Formula & Space group & Functional & Result \\
\hline
Ni₂CoIn₃ & Cmmm & DFT (PBEsol) & cell volume V 200.6 Å³; number of formula units Z 2 \\
Cs₂RbNpBr₆ & P2₁/c & r²SCAN+rVV10 & cell volume V 831.6 Å³; number of formula units Z 2 \\
VW2MoSi8 & P4/mmm & PET-OMat-S (machine-learned potential) & cell volume V 161.4 Å³; number of atoms in the cell 12; volume per atom 13.45 Å³ \\
Cd2SiO4 & I-42d & PET-OMat-S (machine-learned potential) & cell volume V (28 atoms) 402.1 Å³ \\
W₂Cr & Cmcm & MACE-MPA-0 (machine-learned potential) & cell volume V (12 atoms) 176.0 Å³ \\
SrZn2GaAl & Imm2 & r2SCAN meta-GGA & cell volume V 202.5 Å³; number of formula units Z 2; volume per atom 20.25 Å³ \\
Li₆InAuS₄ & R3̄ & DFT (PBEsol) & cell volume V (hexagonal axes, 36 atoms) 648.3 Å³ \\
MnNi₇ & Fm3̄m & MACE-MPA-0 (machine-learned potential) & cell volume V (32 atoms) 357.2 Å³ \\
Pt₆TlSn & P4/mmm & r2SCAN meta-GGA & cell volume V 132.2 Å³; number of formula units Z 1 \\
D022 TaAl₃ & - & PBEsol+SOC & cell volume V (8 atoms) 124.6 Å³; volume per atom 15.57 Å³ \\
NbCrC & P4/nmm & SevenNet-l3i5 (machine-learned potential) & cell volume V 71.53 Å³; number of formula units Z 2 \\
As₄Te₃ & R3̄m & r²SCAN+rVV10 & cell volume V (hexagonal axes) 1092 Å³; number of formula units Z 6; volume per atom 26.01 Å³ \\